First-principles data

Ge₂La₂Rh (C2/m) by r2SCAN meta-GGA => product of resistivity and electron mean free path along the least favourable axis 45.8 ×10⁻¹⁶ Ω m²
AuCuGe (Cmcm) by r2SCAN meta-GGA => E_form 0.1 eV/atom
C₁₁H₉F₂N₅OS (P1̄) by r²SCAN+rVV10 shifted to the HSE06 gap => refractive index at 589 nm in a direction 39° from the a axis 1.59, RI at 589 nm (vibration direction 41° from b) 1.94, principal index of refraction at λ = 589 nm with vibration direction 46° from c 2.83
CoCr₂Ir₉ (P4/mmm) by r2SCAN meta-GGA => per-atom electron population of the occupied Cr(3d) states 5.0, DOS-weighted average of E − EF over occupied Cr 3d states -2.51 eV, per-atom electron population of the occupied Co(3d) states 7.7, DOS-weighted average of E − EF over occupied Co 3d states -2.61 eV, per-atom electron population of the occupied Ir(5d) states 7.9, DOS-weighted average of E − EF over occupied Ir 5d states -3.71 eV
BaO₈SrW₂ (I4̄m2) by r2SCAN meta-GGA (remark: doubtful) => directionally averaged hole effective mass (harmonic mean) 2.557 mₑ
C₁₇H₁₃Cl₂NO₄ (P1̄) by r²SCAN+rVV10 => mean Bader charge on carbon atoms 0.29 e, mean Bader charge on hydrogen atoms 0.12 e, mean Bader charge on oxygen atoms -1.17 e, mean Bader charge on nitrogen atoms -1.33 e, mean Bader charge on chlorine atoms -0.23 e
CaCuSi2 (P21/m) by r2SCAN meta-GGA => volume per atom 18 Å³/atom
iron diboride (FeB₂) (R3̄m) by HSE12s+SOC => calculated Eg 0.0 eV
ZnAlSbTe (R3m) by HSE06 hybrid DFT => calculated direct band gap 2.05 eV, calculated Eg^SOC 1.81 eV, calculated smallest same-k valence-to-conduction gap with SOC 1.81 eV
Pd₂Rh₃Ti₄ (C2/m) by r2SCAN meta-GGA => density of states at the Fermi level 0.59 per eV per atom
amorphous Al53Ca29Si18 oxide by r2SCAN meta-GGA (remark: a learned potential made the glass) => low-frequency dielectric constant 8.605
Cs2VF5 (P4/mmm) by HSE06 with independent particles => Vd (HSE06 bands) 73.2, HSE06 high-frequency dielectric constant in the independent-particle approximation 2.15, linear absorption coefficient at a wavelength of 193 nm from HSE06 hybrid-functional bands 0.441 per μm
LiLuTe₂ (P3̄m1) by DFT (PBEsol) => E_form -1.2 eV/atom
AlF₈NaPb₂ (P1̄) by r²SCAN shifted to the HSE06 gap => refractive index at 589 nm in a direction 17° from the a axis 1.60, RI at 589 nm (vibration direction 22° from b) 1.61, refractive index approximately perpendicular to (001) at a wavelength of 589 nm 1.64
Na2In2S3Te (C2) by DFT (PBEsol) => average of the 3 shortest interatomic distances from the In site 2.470 Å
monolayer WS2 on ZrN(100) by r²SCAN+rVV10 with HSE06 band edges (remark: this method failed a lab check: a barrier's change between two contacts, against spectra) => n-SBH 0.214 eV, p-SBH 1.853 eV
AgNbO3/SrTiO3 on SrTiO3(001) by a dielectric-dependent hybrid + spin-orbit coupling (remark: this method failed a lab check: barrier for electrons) => conduction band discontinuity ΔEc (positive if higher in SrTiO₃) 0.667 eV
Lu₆NaPt₇ (R3̄), (112̄0) surface by r2SCAN meta-GGA => work function 3.2 eV
BiPd₂Se₃ (P3̄m1) by r2SCAN meta-GGA => bare intraband plasma frequency ħω_p 3.42 eV, energy of the lowest plasmon mode 17.99 eV, plasmonic quality factor −ε1/ε2 at 633 nm 0.28, percentage of solar radiation absorbed by an opaque slab 38 %, visible light transmittance of a 10 nm film 24 %, width of the hyperbolic frequency range 0.00 eV
MnPt5 (Cmmm), (010) surface, 11.7 Å film by PBEsol+DMFT => largest persistent d-electron local moment in the paramagnet 3.915 μB, max. d-shell μ_inst 4.026 μB
MoNb₂Os (F4̄3m) by r2SCAN meta-GGA => bulk modulus K 258 GPa
C₈H₁₂CuN₆O₆S₂ (P2₁/c) by r²SCAN+rVV10 => EFG Vzz (Cu) 5.91 ×10²¹ V/m², EFG asymmetry parameter η at the Cu site 0.84, magnitude of the Cu quadrupole coupling constant 31.4 MHz, highest nuclear quadrupole resonance frequency of copper 17.5 MHz, EFG Vzz (S) 15.1 ×10²¹ V/m², EFG asymmetry parameter η at the S site 0.45
AuCuAl2Te4 (I-42m) by r²SCAN+SOC => volume per atom 29 Å³/atom
Ag3CuS2 (I41/a) by r2SCAN meta-GGA => elastic stiffness constant C16 -0.8 GPa
LaCmBr3Cl3 (P-6), +3% uniaxial strain along [11-20] by HSE06+BSE (remark: doubtful) => binding energy E_bind of the lowest momentum-direct exciton 0.975 eV, lowest bright exciton energy 4.159 eV, n at 589 nm including e–h interaction 2.060
O₄PtSe (I4̄) by PET-MAD-S 1.6 (machine-learned potential) (remark: without LO-TO splitting) => maximum zone-center phonon frequency (no LO-TO splitting) 753 cm-1
GaLi₃O₅Si (Pna2₁) by r2SCAN meta-GGA => bulk modulus K 89 GPa
NaO₄TlZn₃ (P2₁/c) by r2SCAN meta-GGA => volume per atom 15 Å³/atom
GaRh₂Sc₂ (Immm) by r2SCAN meta-GGA => ε1 at 633 nm 5.2, imaginary relative permittivity (2nk) at 633 nm 15
FeOsY (Imma) by r2SCAN meta-GGA => decomposition energy ΔEd (compound minus competing phases) -31 meV/atom
ZrTiSe2Te2 (P-3m1) by r²SCAN+rVV10 => volume per atom 27 Å³/atom
O₅Sc₅Si (C2/m) by r2SCAN meta-GGA => crystallographic density Dx 3.50 g cm⁻³